Calculations on LiCu2Si (Fm-3m, No. 225) with DFT-PBEsol yield a bulk modulus of 118 GPa.